Simulation summary

compound	space group	theory	remark	result
Sr2Sb2O2Se3	C2/m	HSE06 + SOC	-	intrinsic electrical conductivity divided by the relaxation time at 600 K 0.00011 ×10¹⁸ per Ω m s; intrinsic electrical conductivity divided by the relaxation time at 900 K 0.0087 ×10¹⁸ per Ω m s
CaTiS3	Pnma	r²SCAN + SOC	The undoped crystal's own electrons and holes change the coefficient by 10 μV/K or more up to 10¹⁸ per cm³ at 600 K and up to 10¹⁹ at 900 K, and the second set's often at heavier doping and lower temperature too. Those values, of which some even have their sign reversed, hang on the gap, and on giving electrons and holes the same relaxation time. r2SCAN usually makes a gap too narrow. HSE06 gives these bands a gap of 1.00 eV	conductivity-to-relaxation-time ratio (undoped, a direction, 300 K) 6.9e-05 ×10¹⁸ per Ω m s; conductivity-to-relaxation-time ratio (undoped, a direction, 600 K) 0.040 ×10¹⁸ per Ω m s; conductivity-to-relaxation-time ratio (undoped, a direction, 900 K) 0.46 ×10¹⁸ per Ω m s; intrinsic σ/τ along b at 300 K 0.00012 ×10¹⁸ per Ω m s; intrinsic σ/τ along b at 600 K 0.057 ×10¹⁸ per Ω m s; intrinsic σ/τ along b at 900 K 0.56 ×10¹⁸ per Ω m s
stannite-type Cu2ZnSiTe4	-	HSE06 + SOC	-	intrinsic electrical conductivity divided by the relaxation time at 600 K 0.0011 ×10¹⁸ per Ω m s; intrinsic electrical conductivity divided by the relaxation time at 900 K 0.033 ×10¹⁸ per Ω m s
Y2Ti2O5S2	I4/mmm	r²SCAN + SOC	The undoped crystal's own electrons and holes change the coefficient by 10 μV/K or more up to 10¹⁸ per cm³ at 900 K, and the second set's often at heavier doping and lower temperature too. Those values hang on the gap, and on giving electrons and holes the same relaxation time. r2SCAN usually makes a gap too narrow. HSE06 gives these bands a gap of 1.91 eV	conductivity-to-relaxation-time ratio (undoped, a direction, 600 K) 0.00032 ×10¹⁸ per Ω m s; conductivity-to-relaxation-time ratio (undoped, a direction, 900 K) 0.019 ×10¹⁸ per Ω m s; undoped electrical conductivity over relaxation time along the c axis at 600 K 6.8e-06 ×10¹⁸ per Ω m s; undoped electrical conductivity over relaxation time along the c axis at 900 K 0.00056 ×10¹⁸ per Ω m s
LiMgAs	F-43m	r²SCAN + SOC	-	intrinsic electrical conductivity divided by the relaxation time at 900 K 0.00032 ×10¹⁸ per Ω m s